Computed values

crystal & symmetry & functional & result \\
\hline
tetragonal AsBe2Br & I-42d & r2SCAN+rVV10 & unit cell volume (16 atoms) 295.8 Å³ \\
SrTa$_3$Au & Pmma & r2SCAN & unit cell volume (80 atoms) 1840 Å³ \\
Sr$_3$Au$_2$Al$_4$ & C2/m & r2SCAN & cell volume (18 atoms) 473.4 Å³ \\
Pt$_2$CuAl & P4/mmm & r2SCAN & unit cell volume 54.92 Å³; number of atoms in the cell 4 \\
ordered Hf$_{0.5}$Zr$_{0.5}$Ga & Amm2 & LDA & unit-cell volume 144.4 Å³; number of atoms in the cell 8 \\
rhombohedral CuLuSeTe3Zn2 & R3m, rhombohedral & r2SCAN+rVV10 & volume of the conventional unit cell (hexagonal axes, 24 atoms) 631.2 Å³ \\
Hf$_6$Ni$_8$Ir$_8$Si$_7$ & Fm$\bar{3}$m & r2SCAN & unit-cell volume 1588 Å³; number of atoms in the cell 116 \\
Sr(OH)$_2$·H$_2$O & Pmc2$_1$ & r2SCAN+rVV10 & unit cell volume 146.7 Å³; number of formula units Z 2; volume per atom 9.170 Å³ \\
NdGaO3 & Pnma & optB86b-vdW & unit cell volume 234.6 Å³; number of atoms in the cell 20 \\
HgSiN$_2$ & P3m1 & MACE-MPA-0 (machine-learned potential) & unit-cell volume (4 atoms) 50.08 Å³; volume per atom 12.52 Å³ \\
Ti$_3$S$_4$Se$_2$ & P3m1 & HSE06+D3(BJ) & unit-cell volume (Z = 1) 167.8 Å³ \\
CaYTe$_2$ & P4/nmm & r2SCAN+rVV10 & conventional cell volume 483.0 Å³; number of atoms in the cell 16 \\
Ti2VMo & F-43m & PBE & conventional cell volume 249.0 Å³; number of formula units Z 4; volume per atom 15.56 Å³ \\
YGe$_2$ & P6/mmm & HSE12s & cell volume (3 atoms) 64.59 Å³ \\
Mn$_2$TlAsTe & P4/nmm & r2SCAN+rVV10 & volume of the unit cell (Z = 2) 254.8 Å³ \\
LiSrP & P$\bar{6}$m2 & r2SCAN+rVV10 & cell volume V (3 atoms) 66.81 Å³ \\
Rb$_4$Ge(P$_2$S$_6$)$_2$ & C2/c & PBE & volume of the unit cell (84 atoms) 2581 Å³ \\
δ′-Ti2N & I41/amd & PET-OMAD-S (machine-learned potential) & conventional cell volume 148.0 Å³; number of formula units Z 4; volume per atom 12.33 Å³ \\
RbBiF$_6$ & R$\bar{3}$ & SevenNet-l3i5 (machine-learned potential) & unit cell volume (hexagonal axes) 450.2 Å³; number of atoms in the cell 24 \\
LaZnAl$_3$ & I$\bar{4}$m2 & r2SCAN & cell volume V 206.5 Å³; number of formula units Z 2 \\
Cs2Li2SeTe & P4mm & PBEsol+D3(BJ) & unit cell volume 171.8 Å³; number of formula units Z 1 \\
Mg$_7$In & P$\bar{6}$m2 & PBEsol & unit-cell volume (8 atoms) 179.1 Å³; volume per atom 22.38 Å³ \\
BeCN2 & I-4m2 & HSE06 & unit cell volume 75.68 Å³; number of formula units Z 2 \\
Lu$_2$Al$_2$C$_3$ & R$\bar{3}$m & r2SCAN & unit cell volume (hexagonal axes, Z = 3) 274.5 Å³; volume per atom 13.07 Å³ \\
Mg2HgZnS4 & Cm & HSE06 & conventional cell volume 363.0 Å³; number of formula units Z 2 \\
PtSi$_2$ & Fm$\bar{3}$m & PBEsol & unit cell volume (12 atoms) 191.0 Å³ \\
AlAuOSe & Cmme & HSE06 & unit cell volume (16 atoms) 252.7 Å³ \\
Au$_2$SnSb & Imma & PBEsol & unit cell volume 721.6 Å³; number of atoms in the cell 32 \\
Fe2CoPt & R3m & EAM (force field) & unit cell volume (hexagonal axes) 146.4 Å³; number of formula units Z 3 \\
LiPtAl$_2$ & Fm$\bar{3}$m & PET-OMAD-S (machine-learned potential) & unit cell volume (Z = 4) 220.0 Å³ \\
PbCdF$_4$ & R$\bar{3}$m & PBEsol & cell volume (hexagonal axes, 18 atoms) 271.1 Å³ \\
In2B2Sb3As & Cm & r2SCAN+rVV10 & cell volume V (16 atoms) 388.5 Å³; volume per atom 24.28 Å³ \\